Calculated properties

Formula, Space group, Case, Method, Remark, Result
Rb3Ag2SnCl9, "P-3m1, no. 164", -, HSE06 hybrid DFT, -, calculated energy gap 0.56 eV
LiLaOSe, "P4/nmm, no. 129", -, r2SCAN shifted to the HSE06 gap, -, n∞ 2.24; electronic contribution to the dielectric constant 5.03; n at 589 nm 2.34; optical birefringence (λ → ∞) 0.062; birefringence value (Δn) at λ = 589 nm 0.070; constringence 19
MnFeB2, P21/m, "(012) surface, ending in 2 B over MnFe", r2SCAN meta-GGA, -, electron work function 4.85 eV
PdN2Se, "Cmcm, no. 63", -, r2SCAN+rVV10, elastically unstable, elastic stiffness constant C11 38.7 GPa; elastic stiffness constant C12 3.0 GPa; elastic stiffness constant C13 13.5 GPa; elastic stiffness constant C22 6.7 GPa; elastic stiffness constant C23 7.9 GPa; elastic stiffness constant C33 53.3 GPa